Computed values

We ran r²SCAN with HSE06 band edges on Al on Ti's site in CaTi2O5 (Pbam) (site 4e at 0 0 0.24) (remark: further charges may be stable) and found that its ZPL position for electron capture by a center of charge 0 is 3.19 eV, its dFC (electron capture, initial charge state 0) is 1.25 eV, its mean phonon energy of the q → q − 1 electron-capture transition with q = 0 is 58 meV, its lower-bound estimate of the Huang–Rhys parameter S for electron trapping in charge state 0 is 21.6, its classical energy barrier to non-radiative electron capture by the defect in charge state 0 is 0.75 eV and its Eem (radiative e⁻ capture, initial charge 0) is 1.94 eV.
When a nearest-neighbor Cl_O–Si_Zr pair in monoclinic ZrO₂ (P2₁/c) is calculated with r2SCAN, the binding energy for (Cl_O–Si_Zr)[+1] from Cl_O[+1] + Si_Zr[0] (energy released on pairing) is 1.49 eV.
We ran r²SCAN+U on CaBi₂FeO₆ (R3) and found that its modulus of rigidity is 41.2 GPa, its modulus of elasticity is 110 GPa, its Poisson's ratio ν is 0.34, its mass density is 7.26 g cm⁻³, its K is 108 GPa and its elastic anisotropy index Aᵁ is 0.29.
We ran r²SCAN+rVV10 on trigonal SiO₂(101̄0)/orthorhombic Si₂N₂O(110) and found that its minimum interfacial distance is 1.62 Å.